cubic FePb2TaO6 (No. 225)
functional: SevenNet-l3i5 (machine-learned potential)
remark: not the ground state
unit-cell volume (40 atoms): 526.4 Å³
volume per atom: 13.16 Å³

hexagonal BN (No. 187)
functional: DFT (LDA)
unit cell volume: 34.62 Å³
number of atoms in the cell: 4

K3SmAs2S8 (C2/c)
functional: DFT-PBEsol
unit cell volume: 1533 Å³
number of atoms in the cell: 56

HgCd2S2Se (P3m1)
functional: Stillinger-Weber (force field)
conventional cell volume: 155.3 Å³
number of atoms in the cell: 6